First-principles data

We ran HSE06 on SrClBr in R-3m and found that its unit cell volume (hexagonal axes, Z = 6) is 565.7 Å³ and its volume per atom is 31.43 Å³.

We ran r²SCAN on Sc2GeHfO7 in Cm and found that its unit cell volume is 297.4 Å³, its number of atoms in the cell is 22 and its volume per atom is 13.52 Å³.

When Mn4ZnGa3 in C2 is calculated with r²SCAN, the unit cell volume (16 atoms) is 231.7 Å³.

We ran SCAN on orthorhombic Cs2O in #58 and found that its unit cell volume is 195.6 Å³ and its number of formula units Z is 2.

When tetragonal Sc2La2Ge2N in #139 is calculated with LDA, the unit cell volume is 293.2 Å³ and the number of formula units Z is 2.

When orthorhombic ZnCdMg2Te4 in #25 is calculated with LDA, the unit cell volume (8 atoms) is 252.7 Å³ and the volume per atom is 31.59 Å³.

When CuPt-type AlInP2 is calculated with GFN1-xTB (tight binding), the unit cell volume (hexagonal axes) is 285.5 Å³ and the number of formula units Z is 3.

We ran GFN1-xTB (tight binding) on trigonal ordered ZrS1.5Se0.5 in #156 (remark: doubtful: it relaxed to a cell whose proportions differ from the given one's by over 8%) and found that its unit cell volume (6 atoms) is 130.5 Å³.

When tetragonal GaTlCu2Se4 in #82 is calculated with LDA, the unit cell volume is 360.9 Å³, the number of atoms in the cell is 16 and the volume per atom is 22.56 Å³.

We ran r²SCAN+U on tetragonal V4CaO9 in #85 and found that its unit cell volume (Z = 2) is 345.5 Å³ and its volume per atom is 12.34 Å³.

We ran PET-OMAD-S (machine-learned potential) on tetragonal NbAlSr2O6 in #123 and found that its unit cell volume (10 atoms) is 119.2 Å³ and its volume per atom is 11.92 Å³.

We ran r²SCAN+rVV10 on triclinic C20H15NO in #2 and found that its unit cell volume is 669.7 Å³ and its number of formula units Z is 2.